Computed values

r2SCAN predicts that intermetallic BaLaPt2Zn2 (No. 164) has a bare intraband plasma frequency ħω_p of 4.24 eV, a smallest eigenvalue of the unscreened plasma frequency tensor of 2.80 eV, a lowest bulk plasmon energy of 8.01 eV, a localised surface plasmon Q factor (−ε1/ε2) for 633 nm light of 0.72, a percentage of solar radiation absorbed by an opaque slab of 42 % and a visible light transmittance of a 10 nm film of 42 %. r2SCAN+rVV10 predicts that CaSbAs (Cmcm) has a bare intraband plasma frequency ħω_p of 5.13 eV, a smallest eigenvalue of the unscreened plasma frequency tensor of 1.45 eV, a lowest bulk plasmon energy of 15.08 eV, a localised surface plasmon Q factor (−ε1/ε2) for 633 nm light of 0.89 and a percentage of solar radiation absorbed by an opaque slab of 39 %. r2SCAN predicts that intermetallic YNi3Ga2 (No. 65) has a bare intraband plasma frequency ħω_p of 5.26 eV, a smallest eigenvalue of the unscreened plasma frequency tensor of 5.18 eV, a lowest bulk plasmon energy of 14.79 eV, a localised surface plasmon Q factor (−ε1/ε2) for 633 nm light of 0.47, a percentage of solar radiation absorbed by an opaque slab of 37 % and a visible light transmittance of a 10 nm film of 35 %. r2SCAN+rVV10 gives YIrBi (F-43m) a bare intraband plasma frequency ħω_p of 4.22 eV, a lowest bulk plasmon energy of 1.38 eV, a transparency bandwidth above the plasmon resonance of 0.00 eV, a percentage of solar radiation absorbed by an opaque slab of 56 %, a visible light transmittance of a 10 nm film of 38 % and a mean imaginary part of the interband dielectric function from 800 to 2500 nm of 10. r2SCAN gives intermetallic CoPd6Cu (No. 225) a bare intraband plasma frequency ħω_p of 5.90 eV, a lowest bulk plasmon energy of 7.70 eV, a localised surface plasmon Q factor (−ε1/ε2) for 633 nm light of 0.78, a percentage of solar radiation absorbed by an opaque slab of 27 %, a visible light transmittance of a 10 nm film of 24 % and a mean imaginary part of the interband dielectric function from 800 to 2500 nm of 49. r2SCAN predicts that intermetallic Ca4PdAu (No. 123) has a bare intraband plasma frequency ħω_p of 3.24 eV, a lowest bulk plasmon energy of 3.32 eV, a transparency bandwidth above the plasmon resonance of 0.00 eV, a localised surface plasmon Q factor (−ε1/ε2) for 633 nm light of 1.0, a percentage of solar radiation absorbed by an opaque slab of 35 % and a visible light transmittance of a 10 nm film of 44 %. r2SCAN gives intermetallic NbV2Mo3 (No. 123) a bare intraband plasma frequency ħω_p of 7.41 eV, a smallest eigenvalue of the unscreened plasma frequency tensor of 6.56 eV, a lowest bulk plasmon energy of 11.26 eV, a localised surface plasmon Q factor (−ε1/ε2) for 633 nm light of 0.05, a percentage of solar radiation absorbed by an opaque slab of 32 % and a visible light transmittance of a 10 nm film of 15 %. r2SCAN gives intermetallic LiRh2Ga (No. 225) a bare intraband plasma frequency ħω_p of 7.55 eV, a lowest bulk plasmon energy of 17.76 eV, a localised surface plasmon Q factor (−ε1/ε2) for 633 nm light of 0.66, a percentage of solar radiation absorbed by an opaque slab of 32 %, a visible light transmittance of a 10 nm film of 41 % and a mean imaginary part of the interband dielectric function from 800 to 2500 nm of 14. r2SCAN predicts that intermetallic CaScZn10 (No. 47) has a bare intraband plasma frequency ħω_p of 5.19 eV, a smallest eigenvalue of the unscreened plasma frequency tensor of 4.58 eV, a lowest bulk plasmon energy of 11.77 eV, a percentage of solar radiation absorbed by an opaque slab of 38 %, a visible light transmittance of a 10 nm film of 19 % and a width of the hyperbolic region of 0.00 eV. r2SCAN predicts that intermetallic Pd4AuAl (No. 65) has a bare intraband plasma frequency ħω_p of 5.27 eV, a smallest eigenvalue of the unscreened plasma frequency tensor of 4.52 eV, a localised surface plasmon Q factor (−ε1/ε2) for 633 nm light of 0.46, a percentage of solar radiation absorbed by an opaque slab of 35 %, a visible light transmittance of a 10 nm film of 27 % and a width of the hyperbolic region of 0.00 eV. r2SCAN predicts that intermetallic SrRh2Ga5 (No. 71) has a bare intraband plasma frequency ħω_p of 4.94 eV, a smallest eigenvalue of the unscreened plasma frequency tensor of 4.40 eV, a lowest bulk plasmon energy of 13.57 eV, a localised surface plasmon Q factor (−ε1/ε2) for 633 nm light of 0.45, a percentage of solar radiation absorbed by an opaque slab of 37 % and a visible light transmittance of a 10 nm film of 27 %. r2SCAN gives intermetallic Nb6Ir7Al16 (No. 225) a bare intraband plasma frequency ħω_p of 3.01 eV, a lowest bulk plasmon energy of 20.48 eV, a percentage of solar radiation absorbed by an opaque slab of 47 %, a visible light transmittance of a 10 nm film of 18 % and a mean imaginary part of the interband dielectric function from 800 to 2500 nm of 27.